DFT results

Task: estimate the r2SCAN+rVV10 result for rhombohedral chromium germanium telluride (R-3).
Answer: one-dimensional rms displacement of Cr atoms at 0 K 0.045 angstrom, one-dimensional rms displacement of Ge atoms at 0 K 0.043 angstrom and one-dimensional rms displacement of Te atoms at 0 K 0.039 angstrom

Task: estimate the r2SCAN+rVV10 result for Tl2PtCl6 (Fm-3m).
Answer: one-dimensional rms displacement of Tl atoms at 0 K 0.049 angstrom, one-dimensional rms displacement of Pt atoms at 0 K 0.033 angstrom and one-dimensional rms displacement of Cl atoms at 0 K 0.062 angstrom

Q: What does r²SCAN give for RbKAgF6 (Cm)?
A: The one-dimensional rms displacement of Rb atoms at 0 K is 0.050 angstrom, the one-dimensional rms displacement of K atoms at 0 K is 0.069 angstrom, the one-dimensional rms displacement of Ag atoms at 0 K is 0.040 angstrom and the one-dimensional rms displacement of F atoms at 0 K is 0.073 angstrom.

Q: What does r2SCAN+rVV10 give for CsRb4K3I8 (R-3m)?
A: The one-dimensional rms displacement of Cs atoms at 0 K is 0.051 angstrom, the one-dimensional rms displacement of Rb atoms at 0 K is 0.059 angstrom, the one-dimensional rms displacement of K atoms at 0 K is 0.072 angstrom and the one-dimensional rms displacement of I atoms at 0 K is 0.055 angstrom.